At the harmonic phonons (r2SCAN+U+rVV10, with PBEsol+U's Born charges) level, monoclinic Cu(IO3)2 (copper iodate) [P2_1, No. 4] shows a r2SCAN+U ZPE of 63.5 meV per atom, a S_vib (298 K, r2SCAN+U) of 206.1 J/(mol K) and a phonon heat capacity at 298 K in the harmonic approximation (r2SCAN+U) of 173.7 J/(mol K). Measurements on Cu(IO3)2 (phase not stated) find a standard entropy of 218 J/(mol K) (298 K).